V4MoAl in #123 (pressurized to 2 GPa) was studied in DFT-r2SCAN, where its softest optical mode frequency at q = 0 (negative if unstable) equals 100.3 cm⁻¹.
Tl8TeI3Cl3 in #166 was studied in r2SCAN+rVV10, where its computed minimum direct band gap with spin-orbit coupling equals 1.27 eV.
O replacing As in BaCaMgAsP in #36 was studied in DFT-HSE06 (remark: further charges may be stable), where its ε(+1/0) − E_v equals 1.29 eV and its E_c − ε(+1/0) equals 0.02 eV.
Within r2SCAN+rVV10, C12H9BrClN3O4 in #2 is found to have a 2p-projected electron count per C site in the occupied bands of 2.6, a centroid of the occupied C 2p PDOS (E_VBM = 0) of -5.24 eV, a 1s-projected electron count per H site in the occupied bands of 0.6, a centroid of the occupied H 1s PDOS (E_VBM = 0) of -6.60 eV, a 2p-projected electron count per O site in the occupied bands of 4.5 and a centroid of the occupied O 2p PDOS (E_VBM = 0) of -3.28 eV.
Nb3O7Cl in #62 was studied in DFT-r2SCAN, where its ΔE_f equals -2.76 eV per atom.
BaMg6Au4 in P-6m2 was studied in DFT-r2SCAN, where its electric field gradient V_zz at Ba equals -1.66 ×10²¹ V/m², its asymmetry parameter of the electric field gradient at Ba equals 0.00, its modulus of the barium nuclear quadrupole coupling e²Qq/h equals 9.48 MHz and its highest Ba NQR frequency equals 4.74 MHz.
Ti5Ni2Ge in #140 was studied in DFT-r2SCAN, where its optical absorption per unit volume of a small spherical particle in water between 400 and 700 nm equals 13 μm²/μm³ and its optical absorption per unit volume of a small spherical particle in water between 700 and 1350 nm equals 5.4 μm²/μm³.
HfRuI2Br4 in #12 was studied in PET-MAD-S 1.6+D3(BJ) (machine-learned potential) (remark: doubtful: the cell and its end members may not have kept one structure), where its energy of mixing ΔE_mix (reference states: HfRuI6 and HfRuBr6, both in space group P-31m) equals 0.597 meV per atom.
Within PET-OMat-S (machine-learned potential), ordered LaIr2Ge0.5Si1.5 in #115 ((001) biaxial strain, ε = -2.4%) is found to have an average volume per atom of 17.7 Å³/atom.
Co2Ni2Pt7 in P-1 was studied in DFT-r2SCAN, where its asymmetry parameter of the electric field gradient at Co equals 1, its modulus of the cobalt nuclear quadrupole coupling e²Qq/h equals 30.5 MHz, its highest Co NQR frequency equals 5.83 MHz, its electric field gradient V_zz at Ni equals 2.90 ×10²¹ V/m² and its asymmetry parameter of the electric field gradient at Ni equals 0.37.
Within DFT-r2SCAN, silver orthovanadate in #15 is found to have a wavenumber of the highest-lying longitudinal polar phonon of 827 cm⁻¹.
Within DFT-HSE06, ordered K0.5Li0.5MgBr3 in #15 is found to have a computed min. direct gap of 5.30 eV and a bandgap calculated with spin–orbit coupling (SOC) of 5.23 eV.
Within r2SCAN + SOC, electrons in Bi3O5 in P-1 is found to have a thermoelectric power (TEP) at 600 K with doping of 1e+18 per cubic centimetre of -727 uV/K, a thermoelectric power (TEP) at 600 K with doping of 1e+19 per cubic centimetre of -528 uV/K, a thermoelectric power (TEP) at 600 K with doping of 1e+20 per cubic centimetre of -331 uV/K and a thermoelectric power (TEP) at 600 K with doping of 1e+21 per cubic centimetre of -136 uV/K.
Within DFT-HSE06, N replacing O in sodium metaphosphate in #2 (Wyckoff site 2i, x = 0.13, y = 0.91, z = 0.24) (remark: further charges may be stable) is found to have an ε(0/-1) − E_v of 2.48 eV and an E_c − ε(0/-1) of 4.72 eV.
Within LAK, monoclinic neodymium(III) phosphate is found to have an elastic stiffness c33 of 202 GPa, an elastic stiffness c44 of 54.2 GPa and an elastic stiffness c66 of 51.9 GPa.
Within r2SCAN+rVV10 with HSE06 band edges, the Se self-interstitial in Zn3Te2Se in #9 (at the chemical potential limit most favorable to the defect) is found to have a formation energy for E_F in the middle of the band gap of 2.57 eV.
Within TM, beta-MoNi4 ((001) biaxial strain, ε = +3%) is found to have an electronic DOS in a window of about ±0.2 eV centered on the Fermi energy of 0.984 states/eV per atom.
La2Pd3AuSn2 in #156 was studied in DFT-r2SCAN, where its unscreened Drude plasma frequency ħω_p equals 4.08 eV, its smallest eigenvalue of the unscreened plasma frequency tensor equals 2.81 eV, its lowest bulk plasmon energy equals 12.18 eV, its total solar absorptance of an opaque surface equals 44 %, its VLT (10 nm film) equals 43 % and its energy width ΔE of the hyperbolic window equals 0.00 eV.
the SiO2 (100) [I-42d]/ThSe2 (101) heterojunction was studied in r2SCAN+rVV10 with HSE06 band edges, where its valence-band offset (SiO2 minus ThSe2) equals -4.24 eV and its conduction-band offset (SiO2 minus ThSe2) equals 2.53 eV.
CrCmO4Cl in #12 was studied in r2SCAN shifted to the HSE06 gap, where its b-axis refractive index at 589 nm equals 2.17, its 589 nm refractive index for polarization 11° off the c-axis equals 2.29 and its refractive index for 589 nm light polarised at an angle of 26° to the a-axis equals 2.35.
YMgSn2 in #121 was studied in DFT-r2SCAN, where its imaginary part of the interband dielectric function at 3 eV equals 20 and its imaginary part of the interband dielectric function at 5 eV equals 7.0.
Within DFT-r2SCAN, the (0001) surface of Mg3Ti2AlB12 in P6mm is found to have a surface energy of 1.91 J/m2.
Within DFT-r2SCAN, BaGa in #62 is found to have a modulus of the gallium nuclear quadrupole coupling e²Qq/h of 34.4 MHz and a highest Ga NQR frequency of 17.2 MHz.
Nb6C5 (021) on cubic PbTiO3 (100) was studied in r2SCAN+rVV10 with HSE06 band edges (remark: this method failed a lab check: a barrier's change between two metals on one substrate), where its Schottky barrier Φ_n equals 0.17 eV and its Schottky barrier Φ_p equals 2.54 eV.
Hf2Ti2CN3 in #25 was studied in PET-OMat-S (machine-learned potential), where its Voigt–Reuss–Hill shear modulus equals 155.6 GPa, its VRH Young's modulus equals 387.6 GPa, its ν_H equals 0.246, its longitudinal sound speed in the polycrystalline material equals 6.922 km s⁻¹, its transverse acoustic velocity v_T in polycrystalline form equals 4.019 km s⁻¹ and its θ_D from elastic constants equals 598.5 K.
Within HSE06 + SOC, n-type carriers in calcium metavanadate in #12 (remark: The electrons are so heavy that they may hop rather than move in bands, which the calculation assumes) is found to have a thermoelectric power (TEP) at 900 K with doping of 1e+18 per cubic centimetre of -895 uV/K, a thermoelectric power (TEP) at 900 K with doping of 1e+19 per cubic centimetre of -697 uV/K, a thermoelectric power (TEP) at 900 K with doping of 1e+20 per cubic centimetre of -499 uV/K and a thermoelectric power (TEP) at 900 K with doping of 1e+21 per cubic centimetre of -299 uV/K.
Within r2SCAN+rVV10 shifted to the HSE06 gap, C7H2AgI3O2 in #14 is found to have a 589 nm index of refraction with vibration direction approximately normal to (100) of 1.99, a b-axis refractive index at 589 nm of 2.08 and a 589 nm refractive index for polarization 4° off the c-axis of 2.20.
Within DFT-r2SCAN, Ba replacing Hf in hafnium-silicon-oxygen glass (16.7 at.% Hf, 16.7 at.% Si and 66.7 at.% O) (mean across sites) (remark: the same calculation in HSE06 failed its lab check; a learned potential made the glass) is found to have an ε(0/-1) − E_v of 1.26 eV, an ε(-1/-2) − E_v of 0.79 eV and an ε(0/-2) − E_v of 1.03 eV.
Within DFT-r2SCAN, Ca3La2Mg4 in #164 is found to have an electric field gradient V_zz at La of -0.16 ×10²¹ V/m², an asymmetry parameter of the electric field gradient at La of 0.00, a modulus of the lanthanum nuclear quadrupole coupling e²Qq/h of 0.792 MHz and a highest La NQR frequency of 0.170 MHz.
As measured, C (Fd-3m) has a shear modulus of 535.7 GPa (diamond), a Young's modulus of 1100 GPa (diamond, approximate value), a Poisson's ratio of 0.07 (diamond, indenter), a density of 3.52 g/cm³ (diamond, CVD) and a bulk modulus of 442 GPa (cubic, 298 K). Within DFT-r2SCAN, cubic diamond (carbon) is found to have a shear elastic modulus of 548 GPa, an E of 1171 GPa, a ν of 0.07, a crystallographic density D_x of 3.54 g/cm3, a bulk modulus of 451 GPa and a universal anisotropy factor A_U of 0.03.
TaRh2Cu in Fm-3m was studied in DFT-r2SCAN, where its Ta 5d contribution to N(E_F) in states per eV per Ta atom equals 0.33, its Rh 4d contribution to N(E_F) in states per eV per Rh atom equals 0.20 and its Cu 3d contribution to N(E_F) in states per eV per Cu atom equals 0.037.
Within Boltzmann equation in r2SCAN, InGaN2 in P3m1 is found to have a ratio of coherence conductivity κ_c to total lattice thermal conductivity κ_L at 300 K (BTE with the r2SCAN functional) of 0.00 %, a r2SCAN anisotropy ratio (max/min) of the lattice thermal conductivity κ_L at 300 K of 1.28, a minimum over directions of the r2SCAN lattice thermal conductivity (LTC) at 300 K of 64.69 W/m-K, a r2SCAN average phonon linewidth-to-frequency ratio at 300 K of 0.4 % and an isotropic average of the lattice thermal conductivity tensor at 300 K (Boltzmann transport, r2SCAN meta-GGA) of 76.87 W/m-K.